DFT results

We ran DFT-LDA on ReWS4 (space group No. 187) and found that its N(E) within ~0.2 eV of E_F is 0.608 states/eV per atom.
When MoVC (space group P21/m) is calculated with GAM, the N(E) within ~0.2 eV of E_F is 0.503 states/eV per atom.
When PdPb2 (space group I4/mcm) (on the lattice of PdIn2) is calculated with r²SCAN+SOC, the N(E) within ~0.2 eV of E_F is 0.441 states/eV per atom.
We ran r²SCAN+SOC on the (10-11) surface of Ti2Pt3Zn2 (space group R-3m) (11.2 Å film) and found that its N(E) within ~0.2 eV of E_F is 0.512 states/eV per atom.
When AlRuNb (space group No. 63) is calculated with TM, the N(E) within ~0.2 eV of E_F is 0.467 states/eV per atom.
When HgSn4Se5 (space group No. 87) is calculated with DFT (PBEsol), the N(E) within ~0.2 eV of E_F is 0.290 states/eV per atom.
When PtIn2 (space group Fm-3m) (+4.5% shear strain between [110] and [001]) is calculated with N12, the N(E) within ~0.2 eV of E_F is 0.383 states/eV per atom, the average v_F is 11.18 10⁵ m/s, the energy relative to the unstrained structure is 4.262 meV per atom and the tangential stress is 1.477 GPa.
When HgTe (space group P63/mmc) is calculated with AM05 (remark: doubtful: it relaxed to a cell whose proportions differ from the given one's by over 8%), the N(E) within ~0.2 eV of E_F is 0.487 states/eV per atom and the average v_F is 2.299 10⁵ m/s.
When Sm4SbSe3 (space group I4/mmm) is calculated with DFT (r2SCAN), the N(E) within ~0.2 eV of E_F is 1.892 states/eV per atom, the DOS spin polarization near E_F is 99.22 % and the largest local spin magnetic moment μ_spin is 5.694 μ_B.
We ran BEEF-vdW on LaOsGe3 (space group I4mm) and found that its N(E) within ~0.2 eV of E_F is 0.416 states/eV per atom.
When SnWS2Se2 (space group No. 160) is calculated with r²SCAN+rVV10, the N(E) within ~0.2 eV of E_F is 0.145 states/eV per atom.
When Cu3Si (tricopper silicide) (space group No. 139) is calculated with HSE12, the N(E) within ~0.2 eV of E_F is 0.176 states/eV per atom and the average v_F is 11.26 10⁵ m/s.
We ran r²SCAN+D3(BJ) on the (110) surface of AlRhRuSi (space group No. 216) (10.4 Å film) and found that its N(E) within ~0.2 eV of E_F is 0.346 states/eV per atom.
When Y3AsTe2 (space group No. 164) (+1.5% biaxial strain in the (0001) plane, other dimensions held) is calculated with DFT (r2SCAN), the N(E) within ~0.2 eV of E_F is 0.456 states/eV per atom, the energy relative to the unstrained structure is 5.911 meV per atom and the half-trace of the in-plane stress tensor (compression negative) is 2.177 GPa.
We ran r²SCAN+SOC on the (11-20) surface of Nb2Ta2CN3 (space group No. 164) (4.6 Å film) and found that its N(E) within ~0.2 eV of E_F is 0.477 states/eV per atom.
We ran DFT (PBEsol) on Ni5PdPtFe (space group No. 123) and found that its N(E) within ~0.2 eV of E_F is 1.157 states/eV per atom, its DOS spin polarization near E_F is -56.63 %, its VRH shear modulus G is 97.51 GPa, its Hill-averaged Young's modulus is 256.0 GPa, its C11 is 326.0 GPa and its C12 is 180.7 GPa.
When Zr3Hf2N4 (space group No. 164) (at 12 GPa) is calculated with TM (remark: doubtful), the N(E) within ~0.2 eV of E_F is 0.420 states/eV per atom.
When RuB (space group Immm) is calculated with DFT (r2SCAN), the N(E) within ~0.2 eV of E_F is 0.292 states/eV per atom, the average v_F is 6.509 10⁵ m/s, the direction-averaged Drude plasma frequency is 5.891 eV and the directionally averaged resistivity–mean free path product is 9.904 10⁻¹⁶ Ω m².
We ran HISS on TaMo2C2 (space group R-3m) and found that its N(E) within ~0.2 eV of E_F is 0.345 states/eV per atom.
When SnPdCa2 (space group No. 123) is calculated with DFT (r2SCAN) (remark: doubtful), the N(E) within ~0.2 eV of E_F is 0.322 states/eV per atom and the average v_F is 8.147 10⁵ m/s.
We ran MS1 on PtNb2Zr (space group No. 131) and found that its N(E) within ~0.2 eV of E_F is 0.678 states/eV per atom.
We ran DFT (r2SCAN) on Fe2BaPAs (space group No. 107) (-1.5% uniaxial strain along [100]) and found that its N(E) within ~0.2 eV of E_F is 0.560 states/eV per atom, its energy relative to the unstrained structure is 1.916 meV per atom and its longitudinal stress in uniaxial tension (+) or compression (−) is -2.191 GPa.
When Ni3Pd2Fe3Mn2 (space group No. 123) (on the lattice of Mn2Fe3Co2Ni3) is calculated with DFT (PBEsol), the N(E) within ~0.2 eV of E_F is 1.143 states/eV per atom, the DOS spin polarization near E_F is 21.73 % and the largest local spin magnetic moment μ_spin is 2.438 μ_B.
We ran r²SCAN+SOC on the (110) surface of Ga2Pd2PtRh (space group No. 26) (10.8 Å film) and found that its N(E) within ~0.2 eV of E_F is 0.517 states/eV per atom.
We ran TPSS on Al4NiPt2Ru (space group No. 65) and found that its N(E) within ~0.2 eV of E_F is 0.334 states/eV per atom.
We ran r²SCAN+SOC on Pd6TaSb (space group No. 123) and found that its N(E) within ~0.2 eV of E_F is 0.461 states/eV per atom.
When Ni3Sb (space group No. 221) is calculated with DFT (r2SCAN), the N(E) within ~0.2 eV of E_F is 0.870 states/eV per atom and the average v_F is 2.795 10⁵ m/s.
We ran r²SCAN+SOC on the (110) surface of CdBa2 (space group No. 139) (14.8 Å film) and found that its N(E) within ~0.2 eV of E_F is 1.097 states/eV per atom.
When PtRhCu2 (space group Cmmm) (on the lattice of PtAgCu2) is calculated with HISS, the N(E) within ~0.2 eV of E_F is 0.380 states/eV per atom, the DOS spin polarization near E_F is -50.79 % and the largest local spin magnetic moment μ_spin is 1.386 μ_B.
We ran DFT (r2SCAN) on LaPt3Cu2 (space group P6/mmm) and found that its N(E) within ~0.2 eV of E_F is 0.441 states/eV per atom, its direction-averaged Drude plasma frequency is 4.427 eV, its intraband plasma energy for polarisation parallel to the basal plane is 3.938 eV, its unscreened plasma frequency along c is 5.272 eV, its directionally averaged resistivity–mean free path product is 14.68 10⁻¹⁶ Ω m² and its basal-plane resistivity scaling figure of merit (ρ_0λ) is 17.27 10⁻¹⁶ Ω m².
We ran r²SCAN+rVV10 on Sr2N2Cl (space group No. 15) (-3% biaxial strain in the (001) plane) and found that its N(E) within ~0.2 eV of E_F is 0.409 states/eV per atom, its energy relative to the unstrained structure is 11.95 meV per atom and its half-trace of the in-plane stress tensor (compression negative) is -3.555 GPa.
We ran MS-B86bl on ZrTi3Co2Pb2 (space group Pm) and found that its N(E) within ~0.2 eV of E_F is 0.786 states/eV per atom.